## Li5Pd6Ge (Cmmm)
DFT-r2SCAN results
unit-cell volume (Z = 2): 314.4 Å³

## Sn2ZnPd4Ca (R-3m, rhombohedral)
DFT-r2SCAN results
unit cell volume (hexagonal axes): 439.4 Å³
number of atoms in the cell: 24
volume per atom: 18.31 Å³

## Sn3GeSi8 (Cm, monoclinic)
DFT-PBEsol results
unit cell volume (Z = 2): 602.1 Å³
volume per atom: 25.09 Å³

## ordered Hf0.5Ti0.5Fe (Fm-3m, cubic)
DFT-r2SCAN results
cell volume V: 223.8 Å³
number of atoms in the cell: 16
volume per atom: 13.99 Å³

## zinc-blende Si0.5Sn0.5
PET-OMat-S (machine-learned potential) results
conventional cell volume (8 atoms): 223.8 Å³

## Mo4Ti3Zr3Te3Se7S10 (P3, trigonal)
r²SCAN+rVV10 results
unit cell volume: 683.4 Å³
number of formula units Z: 1

## VBa2O4 (I4/mmm, tetragonal)
DFT-r2SCAN results
cell volume V (14 atoms): 212.2 Å³

## ordered In0.75Ga0.25N (R-3m, rhombohedral)
HISS results
unit cell volume (hexagonal axes): 274.3 Å³
number of atoms in the cell: 24